Computed values

GGA-PBE gives NpNi2Si2 in I4/mmm a magnetic moment of 0.00 μB/formula unit. r²SCAN predicts that LiCaMgPd13Si2 in P4mm (remark: the magnetic order is undecided) has a net moment per formula unit of 0.00 μB. r²SCAN gives RhOsO4 in Cmmm a net magnetic moment of 0.00 μB/formula unit. HSE gives TaFe4Zn in F-43m a total spin moment of 8.26 μB/formula unit. r²SCAN gives BaSr(TeO3)2 in P1 a net moment per formula unit of 0.00 μB. r²SCAN gives Fe3Ga2Te6 in P-3m1 a net magnetic moment of 0.00 μB per formula unit. DFT-LDA gives CrPI in P-6m2 (remark: another spin order may be lower) a magnetic moment of 2.41 μB/formula unit. GGA-PBE gives ferrous oxide in P4_2/mmc (remark: not the ground state; doubtful) a total magnetic moment per formula unit of 2.16 μB. r²SCAN gives CsLa3Ir3Si10 in Cmcm a net moment per formula unit of 0.00 μB. r²SCAN gives KCdSn3 in I4mm a magnetic moment per formula unit of 0.00 μB. r²SCAN predicts that Y2ZnS4 in Pnma has a net magnetic moment of 0.00 μB per formula unit. PBE+U gives Mn5SbO8 in R-3m (remark: another spin order may be lower) a magnetic moment of 4.00 μB per formula unit. r2SCAN+U gives Li5CrBr8 in Cmmm a total magnetic moment of 3.00 μB per formula unit. r2SCAN+D4 predicts that BiZnO2Cl in P4/nmm has a net moment m per formula unit of 0.08 Bohr magnetons. r²SCAN predicts that colquiriite lithium calcium aluminum fluoride has a net magnetic moment of 0.00 μB per formula unit. GGA-PBE gives CrTa2O6 in Immm a total spin moment of 0.00 μB per formula unit.